orthorhombic Ca₁₁Mg₉Zn₄ in Cmmm, #65 by r2SCAN → Vzz at the Zn nucleus 3.02 ×10²¹ V/m², ηQ(Zn) 0.10, size of the Zn NMR quadrupolar coupling CQ 8.92 MHz, highest zero-field quadrupole resonance frequency of the Zn nuclei 2.67 MHz
TiZn3 on 6H-SiC(0001) by r²SCAN with HSE06 band edges (remark: this method failed its lab check) → φBn 0.79 eV, φBp 2.12 eV
La5Au2Bi in I4/mcm by r2SCAN → G-modulus 16.1 GPa, elastic modulus (E) 43.5 GPa, ν 0.35, mass density 8.52 g/cm3, bulk modulus 49.6 GPa, universal anisotropic index 0.61
tetragonal ZrAl₂Ge(101) surface in I4/mmm, #139 by r2SCAN → E_surf 1.28 J/m²
orthorhombic B₈P₆SbAs in Amm2, #38, -2.4% uniaxial strain along [001] by GLLB-SC → electron effective mass 0.30 m_0
tetragonal zinc tungsten oxide (ZnWO₄) in I4₁/a, #88 by PBEsol (remark: doubtful: it relaxed to a cell whose proportions differ from the given one's by over 8%) → lowest optical phonon frequency at Γ (imaginary shown as negative) -92.54 1/cm
MgCuBe4 in F-43m by PBEsol → electrical resistivity at 300 K 12.4 μΩ cm
monoclinic C₇H₈N₂O in P2₁, #4 by r²SCAN+rVV10 → 2p orbital population per N atom (occupied states) 4.0, N 2p-band center vs. VBM (occupied states) -5.61 eV
C2/c LuNbO4(010) on P63mc CdSe(11-20) by r²SCAN+rVV10 with HSE06 band edges → valence-band edge of LuNbO₄ above that of CdSe -2.54 eV, conduction-band edge of LuNbO₄ above that of CdSe 1.20 eV
C2/c Bi2Se3O10(100) on Cmc21 Y3GaO6(110) by r²SCAN+rVV10 with HSE06 band edges → valence-band edge of Bi₂Se₃O₁₀ above that of Y₃GaO₆ -0.82 eV
monolayer phosphorene on Os(0001) by r²SCAN+rVV10 with HSE06 band edges (remark: the sheet didn't stay whole; this method failed a lab check: a barrier's change between two contacts, against spectra) → φBn 0.427 eV, φBp 1.09 eV
orthorhombic CsErCdTe₃ in Cmcm, #63 by r²SCAN+rVV10 → average frequency weighted by the Cs partial VDOS 53 1/cm, average frequency weighted by the Er partial VDOS 86 1/cm, average frequency weighted by the Cd partial VDOS 101 1/cm, average frequency weighted by the Te partial VDOS 98 1/cm
SrO2 in I4/mmm by r2SCAN → energy above the convex hull 9 meV per atom, cohesive energy 4.58 eV/atom, mass density 4.76 g/cm3 [experiment: density 4.78 g/cm³ (tetragonal, 298 K)]
orthorhombic CoPdSi₂ in Pmc2₁, #26 by MACE-MPA-0 (machine-learned potential) → shear modulus (VRH average) 70.69 GPa, aggregate Young's modulus Y (VRH) 184.8 GPa, Poisson's ratio from the Hill-averaged bulk and shear moduli 0.307, vL (polycrystal) 6.017 km s⁻¹, vt (polycrystal) 3.176 km s⁻¹, θD from the mean sound velocity 448.2 K
triclinic Zr₅Sn₃O₁₆ in P1, #1 by rigid-ion Morse (force field) (remark: doubtful: the cell isn't fully relaxed) → average volume per atom 11.2 Å3/atom
2H-tungsten(IV) selenide in P6₃/mmc, #194, Nb-H pair (Nb_W–Hᵢ) by HSE06 (remark: shallow levels aren't counted) → most favorable charge state for all EF from VBM to CBM 0 e
rhombohedral Ni₆Te₃Se in R3, #146 by r2SCAN → lowest optical phonon frequency at Γ (imaginary shown as negative) 105.4 1/cm
trigonal Si₇Ge₉ in P3m1, #156, +2.4% uniaxial strain along [0001], other dimensions held by PBEsol (remark: without LO-TO splitting) → highest phonon wavenumber at q = 0 (without LO–TO splitting) 468 1/cm
hexagonal Y₃NiPt₂Zn₃ in P6̄2m, #189 by r2SCAN → relative increase in electrical resistivity with temperature at 300 K 0.35 % per K, resistivity ρ at T = 77 K 8.7 μΩ cm, 8 nm wire resistivity at 300 K along the best of three axes 31 μΩ cm, electronic mean free path λ at T = 300 K weighted by contribution to the current 3.9 nm, τ_Drude (300 K) 6.7 fs, Wiedemann–Franz estimate of κe at T = 300 K 16 W/(m·K)
orthorhombic V₅Ru in Cmmm, #65 by r2SCAN → elongation of the equilibrium crystal shape 1, Wulff shape flatness 1.01, area-weighted mean surface energy from the Wulff construction 2.90 J/m², formation energy ΔEf for a 5 nm crystallite 0.042 eV/atom, Wadell sphericity of the Wulff polyhedron 0.97
HfNiIrGa in F-43m by r2SCAN → K0 201 GPa
monoclinic samarium(III) iodate (Sm(IO₃)₃) in P2₁/c, #14, substitutional F impurity at the O site, site 4e at 0.36 0.66 0.05 by HSE06 (remark: 4f levels left out) → (+/0) thermodynamic transition level above the valence band edge 2.44 eV, donor ionization energy (+/0) 2.55 eV, acceptor ionization energy (0/−) 2.91 eV, (0/−) thermodynamic transition level below the conduction band edge 2.08 eV
orthorhombic SbAsSe₃ in Pnma, #62, Se self-interstitial by r²SCAN+rVV10 with HSE06 band edges → (2+/0) thermodynamic transition level above the valence band edge 0.58 eV, (2+/0) thermodynamic transition level below the conduction band edge 0.35 eV, (0/2−) thermodynamic transition level above the valence band edge 0.88 eV, (0/2−) thermodynamic transition level below the conduction band edge 0.05 eV
monoclinic SrLa₅N₆ in C2/m, #12 by r2SCAN → C44 25.6 GPa, C55 35.5 GPa, C66 49.1 GPa, C15 27.7 GPa, C25 -22.3 GPa, C35 2.2 GPa